Zn2FeWO6 in P1 | r2SCAN+U (remark: without LO-TO splitting) | highest-frequency Γ mode without LO–TO splitting: 814 cm⁻¹
Y5ScN6 in C2/m | DFT-HSE06 | mean bond length at the Y site for 6-fold coordination: 2.421 angstrom
K3EuSi2O7 in P6_3/mmc, #194 | r2SCAN shifted to the HSE06 gap | energy at which direct absorption first reaches 1 per micrometre: 3.53 eV | theoretical absorption edge offset above Eg: 0.02 eV | energy at which direct absorption first reaches 10 per micrometre: 8.65 eV | α_direct at λ = 589 nm: 0.00 per μm | theoretical maximum power conversion efficiency of a 0.5 μm thick solar cell from direct absorption: 0.9 %
Fr4AmO4 in C2/m, #12 | r2SCAN+rVV10 | fully spin-polarised energy range at the top of the valence band: 1.79 eV | E_CBM(opposite spin) − E_CBM: 0.25 eV
YFeNiP2 in I-4m2, #119 | DFT-r2SCAN | imaginary part of the interband dielectric function at 0.5 eV: 15 | imaginary part of the interband dielectric function at 0.75 eV: 24 | imaginary part of the interband dielectric function at 1 eV: 29 | imaginary part of the interband dielectric function at 1.25 eV: 25 | imaginary part of the interband dielectric function at 1.5 eV: 21 | imaginary part of the interband dielectric function at 2 eV: 14
NiPt4CuGa2 in P4/mmm, #123 | DFT-r2SCAN | formation energy: -0.45 eV/atom
Ni3Zn2Si in P4/mmm, #123 | DFT-r2SCAN | total magnetic moment per atom: 0.00 Bohr magnetons per atom
YMg4Ga2 in Cmmm, #65 | DFT-r2SCAN | formation energy: -0.30 eV/atom